DFT results

We ran PBEsol on rock-salt CdS [Fm-3m, no. 225] and found that its cell volume (8 atoms) is 158.0 Å³.
We ran PBEsol on Nb<sub>6</sub>AlIn [Pm-3, no. 200] and found that its cell volume is 140.4 Å³, its number of formula units Z is 1 and its volume per atom is 17.55 Å³.
We ran rev-vdW-DF2 on ordered W<sub>0.5</sub>Mo<sub>0.5</sub>Te<sub>2</sub> [C2/m, no. 12] and found that its cell volume is 609.9 Å³, its number of atoms in the cell is 24 and its volume per atom is 25.41 Å³.
We ran PBEsol on Mg<sub>2</sub>GeO<sub>4</sub> [I-42d, no. 122] and found that its cell volume is 338.2 Å³ and its number of formula units Z is 4.
When La<sub>2</sub>CoAgC [P4/mmm, no. 123] is calculated with r2SCAN, the cell volume is 106.8 Å³ and the number of atoms in the cell is 5.
When Ga5Al3TeSe7 [P3m1] is calculated with HSE06+D3, the cell volume is 415.0 Å³ and the number of formula units Z is 1.
We ran HSE06 on Zn<sub>3</sub>PdAg [C2/c, no. 15] and found that its cell volume (20 atoms) is 302.6 Å³ and its volume per atom is 15.13 Å³.
When RbIrSe<sub>2</sub> [R-3m, no. 166] is calculated with HSE06, the cell volume (hexagonal axes) is 287.9 Å³ and the number of formula units Z is 3.